First-principles data

TcCl3 [C2/m], sheet, 3 layers by rVV10 → computed energy gap 0.00 eV
monoclinic titanium molybdenum telluride (Ti$_2$MoTe$_6$) [C2/m, no. 12] by DFT-HSE06 → computed energy gap 0.00 eV
tetragonal ordered GaAs$_{0.25}$P$_{0.25}$Sb$_{0.5}$ [I-4, no. 82] by HSE12 → computed energy gap 1.58 eV
orthorhombic ordered Rb$_{0.5}$K$_{0.5}$BrF [Cmcm, no. 63], (100) biaxial strain, ε = +1.5% by PBEsol+D3(BJ) → computed energy gap 1.83 eV
cubic Pt-Ir-Al compound PtIr$_3$Al$_4$ [Im-3m, no. 229] by HISS → computed energy gap 0.00 eV
orthorhombic ordered Cd$_{0.5}$Zn$_{0.5}$Se$_{0.5}$Te$_{0.5}$ [I2$_1$2$_1$2$_1$, no. 24], under 8 GPa by PBE0-1/3 → computed energy gap 3.06 eV
monoclinic Co$_3$Sb(PO$_4$)$_4$ [Pm, no. 6] by DFT-HSE06 → computed energy gap 1.93 eV
monoclinic strontium cerium manganese oxide (Sr$_2$CeMnO$_6$) [P2$_1$/c, no. 14] by DFT-HSE06 → computed energy gap 3.77 eV
triclinic Y$_4$B$_3$C$_4$ [P-1, no. 2] by DFT-r2SCAN → computed energy gap 0.00 eV
Ba3CaSn3 [Cmcm] by DFT-HSE06 → computed energy gap 0.00 eV
tetragonal La$_2$PTe [P4/mmm, no. 123] by DFT-HSE06 → computed energy gap 0.00 eV
rhombohedral Ga$_4$AlN$_2$As$_3$ [R3m, no. 160], under 10 GPa by DFT-HSE06 → computed energy gap 0.00 eV